Computed values

compound, symmetry, method, remark, result
LuCuSe2 (lutetium copper selenide), P3m1, r²SCAN, the crystal is unstable, decomposition energy for Se(s) loss 0.35 eV per Se atom
intermetallic HfCd, P4/nmm, "phonons alone in PBEsol, at 300 K", -, 300 K mean free path of conduction electrons 8.7 nm
Mg5N2S2, R-3m, r²SCAN, -, atomic volume 14.0 Å³ per atom
Cs2LiLuBr6, P-3m1, GGA-PBEsol, -, density 4.70 g cm⁻³
intermetallic Rb2NaAu7, P3m1, r²SCAN, -, density 10.10 g cm⁻³; decomposition energy (negative if stable) 66 meV/atom; cohesive energy 2.91 eV/atom; Fermi-level density of states 0.26 per eV per atom
TiNbH4 (titanium niobium hydride), P4/mmm, r²SCAN, -, density 5.35 g cm⁻³; decomposition energy (negative if stable) 2 meV/atom; cohesive energy 3.82 eV/atom; Fermi-level density of states 0.35 per eV per atom
half-Heusler ScNiSb, -, PET-OMAD-S (machine-learned potential), -, Hill-averaged shear modulus G_H 62.88 GPa; Hill Young's modulus E_H 158.0 GPa; C11 197.1 GPa; C12 63.74 GPa; C44 60.49 GPa; isotropic Poisson ratio (VRH) 0.257
BaMnPb, P4/nmm, r²SCAN, -, calculated bandgap 0.00 eV